Computed values

crystal & symmetry & case & functional & remark & result & expt. \\
\hline
cubic KBaAs & F$\bar{4}$3m, cubic & - & DFT-PBEsol & doubtful & mean electronic relative permittivity 6.320; long-wavelength refractive index (mean over directions) 2.514 & - \\
monoclinic Zr$_{4}$CoBi & P2$_{1}$/m, monoclinic & - & DFT-r2SCAN & - & field gradient Vzz (Co) 7.35 ×10²¹ V/m²; field gradient's asymmetry (Co) 0.33; quadrupole coupling size (Co) 74.6 MHz; highest NQR line (Co) 15.8 MHz; field gradient Vzz (Bi) -26.5 ×10²¹ V/m²; field gradient's asymmetry (Bi) 0.93 & - \\
rhombohedral GeTe(11$\bar{2}$0) with a hexagonal Cd(0001) overlayer & - & - & r2SCAN+rVV10 & - & shortest distance across 2.94 Å; interface dipole -0.429 eV & - \\
LiGdO2 & Pnma & - & r2SCAN and HSE06 & - & electronic permittivity 3.52; ionic permittivity 12.4; refractive index 1.87; birefringence 0.112; reflectance below the gap 0.093; electronic polarisability 5.63 Å³ per formula unit & - \\
cubic Zn$_{3}$BeTe$_{4}$ & P$\bar{4}$3m, cubic & tellurium-on-zinc antisite, at the allowed chemical potentials that minimize its formation energy & r2SCAN+rVV10 with HSE06 band edges & - & formation energy with Fermi level at valence band top (charge +3) 2.23 eV; formation energy with Fermi level at valence band top (charge +2) 1.29 eV; formation energy with Fermi level at valence band top (charge +1) 1.52 eV; formation energy with Fermi level at valence band top (charge 0) 2.08 eV; formation energy with Fermi level at valence band top (charge -1) 3.55 eV; formation energy with Fermi level at valence band top (charge -2) 5.04 eV & - \\
monoclinic Na$_{2}$UPuBr$_{8}$ & P2/m, monoclinic & - & r2SCAN+U & - & electrons per atom (filled shells, Br 4p) 5.4; band centre from the valence band top (filled shells, Br 4p) -3.24 eV & - \\
hexagonal dinickel silicide & P$\bar{6}$2m, hexagonal & - & DFT-r2SCAN & - & bulk modulus 216 GPa & Ni2Si (orthorhombic Pbnm, Pnma): bulk modulus = 147 GPa (x-ray diffraction) \\
cubic Mg$_{2}$CuAg & Fm$\bar{3}$m, cubic & - & DFT-r2SCAN & - & interband ε2 (3 eV) 4.2; interband ε2 (5 eV) 2.4 & - \\
trigonal Ba$_{4}$RhTi$_{3}$O$_{12}$ & P3m1, trigonal & - & DFT-r2SCAN & - & bulk modulus 133 GPa & - \\
tetragonal YCo$_{2}$RhB & P4/mmm, tetragonal & - & r2SCAN+SOC & - & orbital moments (spins along a, Co) 0.049 μB; orbital moments (spins along a, B) 0.001 μB & - \\
rhombohedral calcium nitride hydride & R$\bar{3}$m, rhombohedral & neutral vacant calcium site, 28-site supercell & r2SCAN+D3(BJ)-ATM & - & computed widest gap near the Fermi level 1.782 eV; computed gap between filled and empty levels 0.608 eV & - \\
NbSn2 & P6222 & - & DFT-r2SCAN & - & states at Fermi level with spin-orbit coupling 0.67 per eV per atom & - \\
Pd2Zn3In & P6/mmm & - & DFT-r2SCAN & - & formation energy -0.4 eV per atom & - \\
orthorhombic AgIn$_{2}$Ga & Amm2, orthorhombic & - & DFT-r2SCAN & metallic, and in good metals electrons carry most of the heat & bulk over shear modulus 4.07; longitudinal sound speed 3.00 km/s; transverse sound speed 1.29 km/s; mean sound speed 1.46 km/s; Debye temperature 155 K; minimum lattice thermal conductivity 0.40 W/(m K) & - \\
trigonal Pb$_{2}$Ge$_{3}$C & P3m1, trigonal & with the lattice vectors of Sn$_{2}$Ge$_{3}$C & DFT-r2SCAN & - & density of states within about 0.2 eV of the Fermi level 0.150 states/eV per atom & - \\
Si-C-H glass (35 at.% C and 10 at.% H, balance Si, density 2.130 g/cm³) & - & - & r2SCAN+rVV10 & a learned potential made the glass & pressure -3.8 GPa & - \\